DFT results

| Crystal | Symmetry | Case | Functional | Remark | Result |
|---|---|---|---|---|---|
| FeV3N4 | Cm | - | r2SCAN | - | magnetic moment 0.00 μB per atom |
| LaSc3(BO3)4 | C2/c | - | r2SCAN | - | hole Frohlich coupling 5.64; mean longitudinal polar phonon 61 meV |
| Fd-3m NdPt2(111) on top of Fm-3m Au(111) | - | - | r²SCAN+rVV10 | - | work of separation 2.90 J/m²; shortest distance across 2.70 Å; contact potential -1.07 eV |
| Sc5Pb3(0001) slab | P63/mcm | - | r2SCAN | - | surface energy 1.05 J/m² |
| LaGa0.75In0.25O3/K0.5Ag0.5NbO3 on K0.5Ag0.5NbO3(001) | - | - | a dielectric-dependent hybrid + SOC | this method failed a lab check: barrier for electrons | electron barrier from the first layer into the second -2.353 eV |
| LaAlGeO5 | C2/c | neutral oxygen vacancy (next to 2 Al), 32-atom cell, μ_i = μ_i(pure element) | N12 | - | formation energy 6.56 eV |
| C13H8CuN4O6 | P-1 | - | r²SCAN+rVV10 | - | electron effective mass 25.00 electron masses |
| 3R-moly disulfide | - | - | vdW-DF-cx | - | lowest optical phonon at the zone centre (negative if imaginary) 285.9 cm⁻¹ |
| gamma-brass Ir2Zn11 | - | - | r2SCAN | - | states at the Fermi level per eV per atom of its element (Ir 5d) 0.49; states at the Fermi level per eV per atom of its element (Zn 3d) 0.008 |
| Fr2KCeF6 | Fm-3m | - | r²SCAN+U | - | mean Bader charge (Fr) 0.93 e; mean Bader charge (K) 0.89 e; mean Bader charge (Ce) 2.27 e; mean Bader charge (F) -0.84 e |
| Mn5FeCr6N12 | P4/mmm | - | r2SCAN | - | largest atomic moment 3.30 μB; lead of parallel spins over the best other order -111 meV per magnetic atom |
| La2MnCo2 | Immm | - | r2SCAN | - | volume 20.7 Å³ per atom |
| gamma-tritin tetranitride | - | tin vacancy, 16d: 0.5, 0.5, 0.5 | r²SCAN with HSE06 band edges | further charges may be stable | unpaired electrons (charge +4) 0.00; unpaired electrons (charge +3) 1; unpaired electrons (charge +2) 0.00; unpaired electrons (charge 0) 0.00 |
| wurtzite BeO | P63mc | Be vacancy | r2SCAN | - | transition level above valence band (+1/0) 0.47 eV; transition level above valence band (0/-1) 1.11 eV; transition level above valence band (-1/-2) 1.85 eV |
| ScHf3 | P63/mmc | - | r2SCAN | - | bulk modulus 95 GPa |
| Hg0.733Pd0.267Se | F-43m | random alloy | r²SCAN+rVV10 | The cell didn't keep the structure that is given, since its atoms moved up to 1.4 Å from their sites and it was strained by 11%, so its values are those of a distorted form | formation energy -0.16 eV per atom |
| Ni3AlB | P63/mmc | - | r2SCAN | - | quadrupole coupling size (Al) 11.7 MHz; highest NQR line (Al) 3.51 MHz; field gradient Vzz (B) 0.74 ×10²¹ V/m²; field gradient's asymmetry (B) 0.00; quadrupole coupling size (B) 0.722 MHz; highest NQR line (B) 0.361 MHz |
| C4H4N8 | P21/c | - | r²SCAN+rVV10 | - | mean Bader charge (C) 1.06 e; mean Bader charge (H) 0.19 e; mean Bader charge (N) -0.63 e |
| hafnium germanate (HfGeO4) | I41/a | ruthenium-on-hafnium substitution, dopant: Ru, 25% | PBEsol | doubtful: differences from other cells or methods may come from unequal k-meshes, smearings or other settings | largest spin moment on one atom 1.237 μB |
| Mn7Fe | Fm-3m | - | PBEsol | - | lattice constant a 6.922 Å |
| Fe9Ti3O16 | Pnnm | - | r²SCAN+U | - | mean Bader basin volume (Fe) 9.8 Å³; mean Bader basin volume (Ti) 6.8 Å³; mean Bader basin volume (O) 12.6 Å³ |
| Sr5Mo2P7 | P-1 | - | r²SCAN+rVV10 | - | mean Bader charge (Sr) 1.46 e; mean Bader charge (Mo) 0.91 e; mean Bader charge (P) -1.30 e |
| TlIF6 | R-3m | - | r2SCAN | - | field gradient Vzz (F) 13.3 ×10²¹ V/m²; field gradient's asymmetry (F) 0.12 |
| Sr4LaTi5O15 | C2/m | - | r²SCAN+rVV10 | - | density 5.41 g/cm³; energy above competing phases 2 meV/atom; cohesive energy 6.73 eV/atom; states at Fermi level 0.21 per eV per atom |
| Ba6Nb2O11 | P1 | - | r2SCAN | - | gap slope with pressure 20.8 meV/GPa; calculated gap slope with log volume -1.79 eV; calculated least direct gap slope with log volume -2.19 eV; hydrostatic bulk modulus 85.9 GPa |
| Mg3Ni5O8 | R-3m | - | r²SCAN+U and HSE06 | - | static dielectric constant 10.8 |
| BaSc4S6 | Cmcm | - | r2SCAN | - | states at the Fermi level 0.43 per eV per atom |
| melilite-type Ca2ZnGe2O7 | - | - | r2SCAN | has imaginary modes | most imaginary phonon frequency -76 cm-1; highest phonon frequency 868 cm-1; highest longitudinal phonon frequency at gamma 868 cm-1 |
| SrCa2InN | P4/mmm | - | r²SCAN+rVV10 | - | electrons per atom (filled shells, In 5s) 1.6; band centre from the Fermi level (filled shells, In 5s) -5.18 eV; electrons per atom (filled shells, In 5p) 3.1; band centre from the Fermi level (filled shells, In 5p) -0.88 eV; electrons per atom (filled shells, N 2p) 4.9; band centre from the Fermi level (filled shells, N 2p) -1.47 eV |
| CeThN3H | P3m1 | - | r2SCAN | - | distance to the next valence band 0.31 eV |
| C13H10N4O5 | C2 | - | HSE06+D3(BJ) | doubtful | hole mass (harmonic mean over directions) 3.467 m_e |
| C2P2O6S2 | C2/c | 6 GPa | r²SCAN+D4+SOC | - | volume 12.5 Å³ per atom |